Simulation summary

V2Cd3O8 (space group No. 64) by r2SCAN meta-GGA → electron effective mass for density of states calculations 4.2 mₑ, effective conduction band density of states (300 K) 2.2e+20 cm^-3, splitting between the lowest and second-lowest conduction bands 0.04 eV, hole effective mass mp* 1.9 mₑ, DOS effective mass m*_DOS (holes) 1.9 mₑ, NV (300 K) 6.7e+19 cm^-3
Bi6O5F8 (space group No. 1) by r2SCAN meta-GGA → modulus of elasticity in shear 36.3 GPa, modulus of elasticity in tension 91.1 GPa, Poisson's ratio 0.25, mass density 8.71 g cm⁻³, bulk modulus under hydrostatic loading 59.6 GPa, universal anisotropy index A^U 0.25
Co2La5 (space group No. 15) by r2SCAN meta-GGA → 5d-projected electron count per La site in the occupied bands 2.3, centroid of the occupied La 5d PDOS (EF = 0) -1.49 eV, 4f-projected electron count per La site in the occupied bands 0.2, centroid of the occupied La 4f PDOS (EF = 0) -1.37 eV, 3d-projected electron count per Co site in the occupied bands 7.9, centroid of the occupied Co 3d PDOS (EF = 0) -1.72 eV
WTi4 (space group No. 11), (010)-oriented surface, 6.9 Å film by HISS → WF 4.63 eV